DFT results

[rSCAN] Sr2TeO in P4/mmm (remark: doubtful: it includes the strain energy of another functional's geometry): formation energy referenced to the Fm-3m phases of SrO and SrTe = 635.1 meV per atom